Task: estimate the r²SCAN result for CaPtCd (space group Pnma).
Answer: mean Bader basin volume (Ca) 13.9 Å³, mean Bader basin volume (Pt) 30.8 Å³ and mean Bader basin volume (Cd) 21.6 Å³

Task: estimate the r²SCAN result for Na₃Li₃MgCl₈ (space group R3̄m).
Answer: mean Bader basin volume (Na) 8.9 Å³, mean Bader basin volume (Li) 3.8 Å³, mean Bader basin volume (Mg) 5.5 Å³ and mean Bader basin volume (Cl) 32.6 Å³

Q: What does r2SCAN+U give for Lu₂NiMnO₆ (space group P2₁/c)?
A: The mean Bader basin volume (Lu) is 11.3 Å³, the mean Bader basin volume (Ni) is 8.2 Å³, the mean Bader basin volume (Mn) is 6.5 Å³ and the mean Bader basin volume (O) is 11.3 Å³.

Task: estimate the r2SCAN+U result for Ba₄Mn₃AmO₁₂ (space group R3̄m).
Answer: mean Bader basin volume (Ba) 22.5 Å³, mean Bader basin volume (Mn) 6.6 Å³, mean Bader basin volume (Am) 14.7 Å³ and mean Bader basin volume (O) 12.8 Å³

Task: estimate the r2SCAN+U result for Ba2CoIr3O12 (space group C2/m).
Answer: mean Bader basin volume (Ba) 26.6 Å³, mean Bader basin volume (Co) 6.6 Å³, mean Bader basin volume (Ir) 11.0 Å³ and mean Bader basin volume (O) 12.3 Å³

Q: What does r²SCAN give for TiCo₄Si₂ (space group P4₂/mnm)?
A: The mean Bader basin volume (Ti) is 10.4 Å³, the mean Bader basin volume (Co) is 11.7 Å³ and the mean Bader basin volume (Si) is 13.7 Å³.

Task: estimate the r²SCAN result for TaNi₂Cu (space group Pmmn).
Answer: mean Bader basin volume (Ta) 12.9 Å³, mean Bader basin volume (Ni) 12.3 Å³ and mean Bader basin volume (Cu) 11.7 Å³

Q: What does r2SCAN+rVV10 give for Sr₃Pd₂Bi₄ (space group C2/m)?
A: The mean Bader basin volume (Sr) is 21.1 Å³, the mean Bader basin volume (Pd) is 28.3 Å³ and the mean Bader basin volume (Bi) is 39.2 Å³.

Task: estimate the r²SCAN result for BaPtGa₃ (space group Cmcm).
Answer: mean Bader basin volume (Ba) 24.7 Å³, mean Bader basin volume (Pt) 26.7 Å³ and mean Bader basin volume (Ga) 19.0 Å³

Task: estimate the r2SCAN+U+rVV10 result for CsKMn₂Br₆ (space group C2/c).
Answer: mean Bader basin volume (Cs) 39.5 Å³, mean Bader basin volume (K) 21.1 Å³, mean Bader basin volume (Mn) 15.4 Å³ and mean Bader basin volume (Br) 44.0 Å³

Task: estimate the r²SCAN result for Sc₄Al₃Si (space group Pmm2).
Answer: mean Bader basin volume (Sc) 13.1 Å³, mean Bader basin volume (Al) 26.4 Å³ and mean Bader basin volume (Si) 31.9 Å³

Task: estimate the r²SCAN result for Ca₂Au₃Al₂ (space group Cmcm).
Answer: mean Bader basin volume (Ca) 13.9 Å³, mean Bader basin volume (Au) 34.1 Å³ and mean Bader basin volume (Al) 9.6 Å³

Task: estimate the r²SCAN result for LaTiTaO₆ (space group Pna2₁).
Answer: mean Bader basin volume (La) 17.8 Å³, mean Bader basin volume (Ti) 7.0 Å³, mean Bader basin volume (Ta) 9.1 Å³ and mean Bader basin volume (O) 13.2 Å³

Q: What does r²SCAN give for RuRh4Al5 (space group P4/mmm)?
A: The mean Bader basin volume (Ru) is 22.0 Å³, the mean Bader basin volume (Rh) is 21.3 Å³ and the mean Bader basin volume (Al) is 5.0 Å³.

Task: estimate the r2SCAN+rVV10 result for RbNaTlSb (space group R3m).
Answer: mean Bader basin volume (Rb) 31.7 Å³, mean Bader basin volume (Na) 11.1 Å³, mean Bader basin volume (Tl) 45.5 Å³ and mean Bader basin volume (Sb) 57.6 Å³

Task: estimate the r²SCAN result for Cr₄SbSe₈ (space group R3̄m).
Answer: mean Bader basin volume (Cr) 10.6 Å³, mean Bader basin volume (Sb) 21.5 Å³ and mean Bader basin volume (Se) 29.7 Å³

Task: estimate the r²SCAN result for TiPd₃In₂ (space group P4/mmm).
Answer: mean Bader basin volume (Ti) 9.8 Å³, mean Bader basin volume (Pd) 19.2 Å³ and mean Bader basin volume (In) 17.0 Å³

Task: estimate the r2SCAN+U result for CuIrF₆ (space group P1̄).
Answer: mean Bader basin volume (Cu) 8.8 Å³, mean Bader basin volume (Ir) 12.0 Å³ and mean Bader basin volume (F) 12.9 Å³

Task: estimate the r²SCAN result for Ca₅Sn₃F (space group I4/mcm).
Answer: mean Bader basin volume (Ca) 15.7 Å³, mean Bader basin volume (Sn) 51.7 Å³ and mean Bader basin volume (F) 15.5 Å³

Q: What does r²SCAN give for Ba2In5Ga3 (space group P-4m2)?
A: The mean Bader basin volume (Ba) is 28.7 Å³, the mean Bader basin volume (In) is 28.5 Å³ and the mean Bader basin volume (Ga) is 24.0 Å³.

Task: estimate the r²SCAN result for La₃Cr₂N₆ (space group I4/mmm).
Answer: mean Bader basin volume (La) 18.1 Å³, mean Bader basin volume (Cr) 8.4 Å³ and mean Bader basin volume (N) 12.9 Å³

Task: estimate the r²SCAN result for YSn₃ (space group I4/mmm).
Answer: mean Bader basin volume (Y) 17.3 Å³ and mean Bader basin volume (Sn) 29.1 Å³

Q: What does r²SCAN give for Y2Pd9Pt (space group P4/mmm)?
A: The mean Bader basin volume (Y) is 13.0 Å³, the mean Bader basin volume (Pd) is 17.1 Å³ and the mean Bader basin volume (Pt) is 17.6 Å³.

Q: What does r²SCAN give for MgTi2Pd8 (space group C2/m)?
A: The mean Bader basin volume (Mg) is 5.6 Å³, the mean Bader basin volume (Ti) is 9.4 Å³ and the mean Bader basin volume (Pd) is 17.8 Å³.